Calculated properties

## monoclinic PtMgLa2O6 (space group P21/c), antisite platinum on the magnesium sublattice
r²SCAN with HSE06 band edges results
zero phonon line (electron capture at charge +2): 2.02 eV
relaxation energy (electron capture at charge +2): 0.53 eV
mean phonon energy (electron capture at charge +2): 50 meV
lower bound on the Huang Rhys factor (electron capture at charge +2): 10.5
emission peak if radiative (electron capture at charge +2): 1.49 eV